tetragonal SrCaSi in P4/nmm was studied in r2SCAN shifted to the HSE06 gap, where its calculated E_onset − E_g equals 0.25 eV, its direct-transition absorption onset at α = 10 × 10⁴ cm⁻¹ equals 1.49 eV, its direct contribution to the absorption coefficient at 589 nm equals 31 per μm and its ideal solar cell efficiency for a 0.5 μm thick absorber with direct absorption only equals 22.7 %.

Within r2SCAN+U shifted to the HSE06 gap, AgNi2TeO6 in P1 is found to have a calculated E_onset − E_g of 0.15 eV, a direct-transition absorption onset at α = 10 × 10⁴ cm⁻¹ of 1.47 eV, a direct contribution to the absorption coefficient at 589 nm of 14 per μm and an ideal solar cell efficiency for a 0.5 μm thick absorber with direct absorption only of 28.5 %.

Within r2SCAN shifted to the HSE06 gap, BaCaPdO3 in C2/m is found to have a calculated E_onset − E_g of 0.90 eV, a direct-transition absorption onset at α = 10 × 10⁴ cm⁻¹ of 3.59 eV, a direct contribution to the absorption coefficient at 589 nm of 0.00 per μm and an ideal solar cell efficiency for a 0.5 μm thick absorber with direct absorption only of 3.3 %.

Within r2SCAN+rVV10 shifted to the HSE06 gap, SnNbI6 in C2/m is found to have a calculated E_onset − E_g of 0.13 eV, a direct-transition absorption onset at α = 10 × 10⁴ cm⁻¹ of 1.40 eV, a direct contribution to the absorption coefficient at 589 nm of 12 per μm and an ideal solar cell efficiency for a 0.5 μm thick absorber with direct absorption only of 25.9 %.

Within r2SCAN+rVV10 shifted to the HSE06 gap, WMo2Se6 in P-6m2 is found to have a calculated E_onset − E_g of 0.39 eV, a direct-transition absorption onset at α = 10 × 10⁴ cm⁻¹ of 2.00 eV, a direct contribution to the absorption coefficient at 589 nm of 13 per μm and an ideal solar cell efficiency for a 0.5 μm thick absorber with direct absorption only of 21.0 %.

Within r2SCAN+rVV10 shifted to the HSE06 gap, triclinic C₂₀H₁₄Cl₆Hg₃N₄ in P1̄ is found to have a calculated E_onset − E_g of 0.17 eV, a direct-transition absorption onset at α = 10 × 10⁴ cm⁻¹ of 2.77 eV, a direct contribution to the absorption coefficient at 589 nm of 0.00 per μm and an ideal solar cell efficiency for a 0.5 μm thick absorber with direct absorption only of 8.3 %.

tetragonal TbAgSe₂ in I4₁md was studied in r2SCAN shifted to the HSE06 gap (remark: 4f levels left out), where its calculated E_onset − E_g equals 1.14 eV, its direct-transition absorption onset at α = 10 × 10⁴ cm⁻¹ equals 3.11 eV, its direct contribution to the absorption coefficient at 589 nm equals 0.00 per μm and its ideal solar cell efficiency for a 0.5 μm thick absorber with direct absorption only equals 5.2 %.

Within r2SCAN shifted to the HSE06 gap, trigonal Tl₂Pd₃PtS₆ in P3̄m1 is found to have a calculated E_onset − E_g of 0.44 eV, a direct-transition absorption onset at α = 10 × 10⁴ cm⁻¹ of 2.07 eV, a direct contribution to the absorption coefficient at 589 nm of 12 per μm and an ideal solar cell efficiency for a 0.5 μm thick absorber with direct absorption only of 18.2 %.